Crystal & Space group & Method & Total spin moment [μB/formula unit] \\
\hline
Nb2TaBa2TlO10 & Pmma, no. 51 & r2SCAN & 0.00 \\